DFT results

## NdPdSn in Pnma, (001) surface, ending in PdSn over Nd
r2SCAN meta-GGA results
outward relaxation of surface Sn atoms relative to the slab center: 0.02 Å
outward relaxation of surface Pd atoms relative to the slab center: -0.34 Å

## orthorhombic PdP2O6(001) in Pmna, a half-occupied layer of O termination above 2 O and PdP2
r2SCAN meta-GGA results
outward relaxation of surface O atoms relative to the slab center: 0.03 Å

## orthorhombic AlScGe(010) in Cmcm, a half-occupied layer of Al termination above Ge
r2SCAN meta-GGA results
outward relaxation of surface Al atoms relative to the slab center: -0.33 Å

## monoclinic NbSc2(100) in C2/m, ScNb termination above Sc
r2SCAN meta-GGA results
outward relaxation of surface Nb atoms relative to the slab center: -0.19 Å
outward relaxation of surface Sc atoms relative to the slab center: -0.08 Å

## rhombohedral YbRbS2(10-11) in R-3m, a half-occupied layer of Rb termination above S
r²SCAN+rVV10 results
outward relaxation of surface Rb atoms relative to the slab center: 0.23 Å

## LuZrSb in I4/mmm, (001) surface, ending in Lu over Sb
r2SCAN meta-GGA results
outward relaxation of surface Lu atoms relative to the slab center: -0.24 Å

## trigonal U2N2Se(10-10) in P-3m1, a half-occupied layer of Se termination above UN
r2SCAN meta-GGA results
outward relaxation of surface Se atoms relative to the slab center: 0.01 Å

## tetragonal Rh3Hf2Ca(100) in P4/mmm, a half-occupied layer of Rh termination above CaHf2
r2SCAN meta-GGA results
outward relaxation of surface Rh atoms relative to the slab center: -0.34 Å